Nd1 O12 P4 Rb1 (No. 15) by r2SCAN -> S$_{vib}$(50 K) 34 J/(mol K), S$_{vib}$(100 K) 101 J/(mol K), S$_{vib}$(200 K) 225 J/(mol K), S$_{vib}$(298 K) 328 J/(mol K), S$_{vib}$(600 K) 565 J/(mol K), S$_{vib}$(1000 K) 772 J/(mol K)
N4 Nb2 Ta1 V1 (11$\bar{2}$0) (No. 187), 4.3 Å slab by PBEsol+DMFT -> γ$_{el}$ 18.168 mJ/(mol K²)
Ba6 Ca7 Sr16 (No. 139) by r2SCAN -> energy above the hull (EAH) 58 meV/atom, atomisation energy per atom 1.87 eV per atom, DOS at E$_F$ 1.01 per eV per atom, Sommerfeld parameter γ from the bare DOS at E$_F$ 68.7 mJ/(mol K²), crystallographic density D$_x$ 2.45 g/cc
Fe2 Si2 Tm1 (100) (No. 139), 3.9 Å slab by PBEsol+DMFT -> γ$_{el}$ 60.65 mJ/(mol K²)
Ni2Zn11 (I-43m) by r2SCAN -> energy above the hull (EAH) 0.0 meV/atom, atomisation energy per atom 2.13 eV per atom, DOS at E$_F$ 0.13 per eV per atom, Sommerfeld parameter γ from the bare DOS at E$_F$ 3.9 mJ/(mol K²), crystallographic density D$_x$ 8.11 g/cc
Ga2 Hf1 Ti2 (No. 127) by r2SCAN -> energy above the hull (EAH) 63 meV/atom, atomisation energy per atom 4.76 eV per atom, DOS at E$_F$ 0.75 per eV per atom, Sommerfeld parameter γ from the bare DOS at E$_F$ 8.80 mJ/(mol K²), crystallographic density D$_x$ 7.98 g/cc, E$_{form}$ (SOC) -0.482 eV per atom
Ni1 P1 Rh1 (No. 189) by PBEsol+DMFT -> γ$_{el}$ 3.750 mJ/(mol K²)
Zr3RhFe2Al3 (P-62m) by PBEsol+DMFT -> γ$_{el}$ 18.468 mJ/(mol K²)
Ag1 Hf1 Sc4 (No. 123) by r2SCAN -> energy above the hull (EAH) 81 meV/atom, atomisation energy per atom 4.24 eV per atom, DOS at E$_F$ 1.22 per eV per atom, Sommerfeld parameter γ from the bare DOS at E$_F$ 17.28 mJ/(mol K²), crystallographic density D$_x$ 5.65 g/cc, E$_{form}$ (SOC) -0.022 eV per atom
CaVGe3 (P63/mmc) by r2SCAN -> energy above the hull (EAH) 69 meV/atom, atomisation energy per atom 4.08 eV per atom, DOS at E$_F$ 0.38 per eV per atom, Sommerfeld parameter γ from the bare DOS at E$_F$ 4.45 mJ/(mol K²), crystallographic density D$_x$ 5.50 g/cc
CaAgCu3Ni (Cm) by PBEsol+DMFT -> γ$_{el}$ 4.896 mJ/(mol K²)
B20 RuGe (P213) by r²SCAN, harmonic -> r2SCAN ratio of the top to the bottom of the first phonon gap (1 if gapless) 1, zero-point energy E$_{ZP}$ from r2SCAN phonons 35.9 meV/atom, phonon entropy at 298 K calculated with r2SCAN 58.8 J/(mol K)
Ag1 Rh1 Zn2 (No. 123) by r2SCAN -> energy above the hull (EAH) 41 meV/atom, atomisation energy per atom 3.09 eV per atom, DOS at E$_F$ 0.20 per eV per atom, Sommerfeld parameter γ from the bare DOS at E$_F$ 1.92 mJ/(mol K²), crystallographic density D$_x$ 9.97 g/cc
Ag2 Ge1 Hg1 Se1 Te3 (No. 8) by r²SCAN+rVV10 -> C$_V$ at 50 K 105.6 J/(mol K), C$_V$ at 100 K 159.2 J/(mol K), C$_V$ at 200 K 187.2 J/(mol K), C$_V$ at 298 K 193.6 J/(mol K), C$_V$ at 600 K 198.4 J/(mol K), C$_V$ at 1000 K 199.2 J/(mol K)
B2 Co2 La1 Lu2 O3 (No. 139) by PBEsol+DMFT -> γ$_{el}$ 6.61 mJ/(mol K²)
Co6Si2B (P-62m) by PBEsol+DMFT at 600 K with a fixed double counting -> magnetic-ion contribution to the states at the poorer edge of the DMFT gap (0 if there is no gap or a wide band sets it) 0.00 %, electronic heat capacity coefficient by DMFT 67.41 mJ/(mol K²)